formula & method & remark & c$_v$ (harmonic, 100 K) [J/(g K)] & c$_v$ (harmonic, 150 K) [J/(g K)] & c$_v$ (harmonic, 200 K) [J/(g K)] & c$_v$ (harmonic, 250 K) [J/(g K)] & c$_v$ (harmonic, 300 K) [J/(g K)] & c$_v$ (harmonic, 400 K) [J/(g K)] \\
\hline
amorphous Ta60La24Al16 oxide & r2SCAN+rVV10 & a learned potential made the glass & 0.138 & 0.202 & 0.252 & 0.290 & 0.319 & 0.357 \\
a-Ta$_{0.73}$Ti$_{0.19}$Zr$_{0.08}$O$_{2.365}$ & r2SCAN+rVV10 & a learned potential made the glass & 0.138 & 0.206 & 0.259 & 0.300 & 0.331 & 0.371 \\